First-principles data

r²SCAN+rVV10 predicts that Y2Sb (I4/mmm) has an elastic constant C11 of 93.5 GPa, an elastic constant C12 of 41.0 GPa, an elastic constant C13 of 39.8 GPa, an elastic constant C33 of 149 GPa, an elastic constant C44 of 38.5 GPa and an elastic constant C66 of 49.7 GPa.

r²SCAN+rVV10 with HSE06 band edges predicts that Cs vacancy in Cs2O2 (Immm) (in the growth that favours it most) (remark: further charges may be stable) has a defect formation energy E^f for a mid-gap Fermi level of 0.42 eV.

r2SCAN gives monoclinic CoP₄Pt(100) (P2₁/c, #14) (nonmagnetic calculation) a specific surface energy of 1.2 J/m2.

r2SCAN predicts that the (Al_{Zn} + F_{O}) complex in monoclinic GaInO₄Zn (P2/m, #10) (long-range-ordered alloy) has a complex binding energy for (Al_{Zn}-F_{O})²⁺ formed from Al_{Zn}⁺ + F_{O}⁺ (positive means attraction) of -0.43 eV.

r2SCAN gives monoclinic Cd₂Na₂O₃ (P2₁/c, #14) an electron DOS effective mass of 0.24 m_0, an effective density of states in the conduction band at 300 K of 2.9e+18 cm⁻³, an energy offset of the second conduction band from the first of 3.45 eV, an effective mass (holes) of 0.92 m_0, a hole DOS effective mass of 1.2 m_0 and a VB effective density of states at 300 K of 3.1e+19 cm⁻³.

r2SCAN predicts that monoclinic In₂O₆PbRb₂ (C2/m, #12) has a heat of formation of -1.6 eV atom⁻¹.

r2SCAN predicts that Tl2Cu3AcF12 (R-3m) has a heat of formation of -2.5 eV atom⁻¹.

r2SCAN predicts that NaLaZr2O6 (R3) (-2.25% uniaxial strain along [1-100]) has an average electron effective mass of 1.38 m_0.

r2SCAN gives rhombohedral Ge₄NiPd₂ (R-3m, #166) an average atomic basin volume of nickel from Bader analysis of 12.3 Å³, an average atomic basin volume of palladium from Bader analysis of 18.0 Å³ and an average atomic basin volume of germanium from Bader analysis of 16.6 Å³.

r2SCAN gives orthorhombic Ca₂CuN₂Ni (Pmmm, #47) a Cu quadrupolar coupling constant CQ (absolute value) of 54.2 MHz, a max. NQR freq. (Cu) of 27.3 MHz, a main component Vzz of the EFG tensor at Ni of -3.03 ×10²¹ V/m², an electric field gradient asymmetry η at the nickel nucleus of 0.28, a Ni quadrupolar coupling constant CQ (absolute value) of 11.9 MHz and a max. NQR freq. (Ni) of 6.01 MHz.

r2SCAN predicts that hexagonal Ca₅HP₃ (P6₃/mcm, #193) (remark: without LO-TO splitting) has a highest optical phonon frequency at Γ of 704 cm-1.

r2SCAN predicts that anhydrite (CaO₄S) (T = 600 K) has a kL (no isotope scattering) of 2.7 W/mK and an isochoric heat capacity per unit volume of 2.80 MJ/(m³ K).

r²SCAN+rVV10 gives monoclinic GeS₃Sn (P2₁/c, #14) a hole effective mass along b of 0.36 m_0, a hole mass 2° off the c-axis of 1.2 m_0 and a hole mass 2° off the bc-plane normal of 1.6 m_0.

r2SCAN predicts that trigonal Ga₂ScThZn₂ (P-3m1, #164) has a width of the hyperbolic region of 0.00 eV and an absorptive part ε2 of the interband dielectric function averaged from 800 to 2500 nm of 32.

r²SCAN+rVV10 gives Sr2SnSe4 (P21/c) an average electron effective mass of 0.33 m_0.

r²SCAN + SOC predicts that electrons in trigonal ordered Mg₀.₁₂₅Zn₀.₈₇₅O (P3m1, #156) has a peak τ-scaled power factor σS²/τ at 300 K of 1.9 ×10¹⁰ W/(m K² s), a peak τ-scaled power factor σS²/τ at 600 K of 5.3 ×10¹⁰ W/(m K² s) and a peak τ-scaled power factor σS²/τ at 900 K of 9.6 ×10¹⁰ W/(m K² s).